[r²SCAN + spin-orbit coupling] Ag2SnTeS2 [Imm2], electrons (remark: The undoped crystal's own electrons and holes change the coefficient by 10 μV/K or more up to 10¹⁸ per cm³ at 600 K and up to 10¹⁹ at 900 K, and the second set's often at heavier doping and lower temperature too. Those values hang on the gap, and on giving electrons and holes the same relaxation time. r2SCAN usually makes a gap too narrow. HSE06 gives these bands a gap of 0.94 eV): peak relaxation-time-normalized power factor at room temperature = 5.3 ×10¹⁰ W/(m K² s), peak relaxation-time-normalized power factor at 600 K = 18 ×10¹⁰ W/(m K² s), peak relaxation-time-normalized power factor at 900 K = 33 ×10¹⁰ W/(m K² s)
[r²SCAN + spin-orbit coupling] hexagonal dysprosium(III) hydride, free holes (remark: The undoped crystal's own electrons and holes change the coefficient by 10 μV/K or more up to 10¹⁹ per cm³ at 300 K, up to 10¹⁹ at 600 K and up to 10²⁰ at 900 K, and the second set's often at heavier doping and lower temperature too. Those values hang on the gap, and on giving electrons and holes the same relaxation time. r2SCAN can close a real gap. In the DFT code and without spin-orbit coupling, HSE06 gives these bands a gap of 0.22 eV): peak relaxation-time-normalized power factor at room temperature = 2.0 ×10¹⁰ W/(m K² s), peak relaxation-time-normalized power factor at 600 K = 6.1 ×10¹⁰ W/(m K² s), peak relaxation-time-normalized power factor at 900 K = 11 ×10¹⁰ W/(m K² s)
[r²SCAN + spin-orbit coupling] NdRbTe2 [R-3m, no. 166], electrons in the conduction band: peak relaxation-time-normalized power factor at room temperature = 13 ×10¹⁰ W/(m K² s), peak relaxation-time-normalized power factor at 600 K = 36 ×10¹⁰ W/(m K² s), peak relaxation-time-normalized power factor at 900 K = 61 ×10¹⁰ W/(m K² s)
[HSE06 + spin-orbit coupling] Ca2CdAs2 [Cmc21], holes: peak relaxation-time-normalized power factor at room temperature = 4.7 ×10¹⁰ W/(m K² s), peak relaxation-time-normalized power factor at 600 K = 16 ×10¹⁰ W/(m K² s), peak relaxation-time-normalized power factor at 900 K = 30 ×10¹⁰ W/(m K² s)
[HSE06 + spin-orbit coupling] Sr2Ba2P2O [I4/mmm, no. 139], free holes: max. power factor/τ (Seebeck magnitude ≥ 100 μV/K, T = 300 K) = 5.9 ×10¹⁰ W/(m K² s), max. power factor/τ (Seebeck magnitude ≥ 100 μV/K, T = 600 K) = 19 ×10¹⁰ W/(m K² s)
[r²SCAN + spin-orbit coupling] epsilon-hafnium(II) hydride [I4/mmm, no. 139], electrons in the conduction band (remark: The undoped crystal's own electrons and holes change the coefficient by 10 μV/K or more up to 10²¹ per cm³ at 300 K, up to 10²¹ at 600 K and up to 10²¹ at 900 K, and the second set's often at heavier doping and lower temperature too. Those values hang on the overlap, and on giving electrons and holes the same relaxation time. r2SCAN can close a real gap. HSE06 gives these bands no gap): peak relaxation-time-normalized power factor at room temperature = 0.85 ×10¹⁰ W/(m K² s), peak relaxation-time-normalized power factor at 600 K = 4.9 ×10¹⁰ W/(m K² s), peak relaxation-time-normalized power factor at 900 K = 13 ×10¹⁰ W/(m K² s)
[HSE06 + spin-orbit coupling] SnIn2MgO6 [R3, no. 146], electrons in the conduction band: peak relaxation-time-normalized power factor at room temperature = 2.1 ×10¹⁰ W/(m K² s), peak relaxation-time-normalized power factor at 600 K = 5.8 ×10¹⁰ W/(m K² s), peak relaxation-time-normalized power factor at 900 K = 10 ×10¹⁰ W/(m K² s)
[HSE06 + spin-orbit coupling] Zn2SiS4 [I-42m], electrons: max. power factor/τ (Seebeck magnitude ≥ 100 μV/K, T = 300 K) = 2.8 ×10¹⁰ W/(m K² s), max. power factor/τ (Seebeck magnitude ≥ 100 μV/K, T = 600 K) = 30 ×10¹⁰ W/(m K² s)
[HSE06 + spin-orbit coupling] K2ZnTe2 [Ibam], electrons: max. power factor/τ (Seebeck magnitude ≥ 100 μV/K, T = 300 K) = 5.4 ×10¹⁰ W/(m K² s), max. power factor/τ (Seebeck magnitude ≥ 100 μV/K, T = 600 K) = 20 ×10¹⁰ W/(m K² s)
[HSE06 + spin-orbit coupling] SrTiO3 [P21/m], holes: peak relaxation-time-normalized power factor at room temperature = 17 ×10¹⁰ W/(m K² s), peak relaxation-time-normalized power factor at 600 K = 28 ×10¹⁰ W/(m K² s), peak relaxation-time-normalized power factor at 900 K = 30 ×10¹⁰ W/(m K² s)
[r²SCAN + spin-orbit coupling] WSc2O6 [P321, no. 150], free holes (remark: The holes are so heavy that they may hop rather than move in bands, which the calculation assumes): peak relaxation-time-normalized power factor at room temperature = 11 ×10¹⁰ W/(m K² s), peak relaxation-time-normalized power factor at 600 K = 13 ×10¹⁰ W/(m K² s), peak relaxation-time-normalized power factor at 900 K = 14 ×10¹⁰ W/(m K² s)
[HSE06 + spin-orbit coupling] trigonal dilithium hexafluorozirconate, free holes (remark: The holes are so heavy that they may hop rather than move in bands, which the calculation assumes): peak relaxation-time-normalized power factor at room temperature = 24 ×10¹⁰ W/(m K² s), peak relaxation-time-normalized power factor at 600 K = 28 ×10¹⁰ W/(m K² s), peak relaxation-time-normalized power factor at 900 K = 28 ×10¹⁰ W/(m K² s)